formula	space group	functional	remark	⟨ε∞⟩	directionally averaged long-wavelength refractive index
ordered Mg0.8Zn0.2S0.4Se0.6	Imm2	PBEsol	-	4.920	2.218
Zn4Al3GaAs4O4	P1	PBEsol	doubtful	9.730	3.119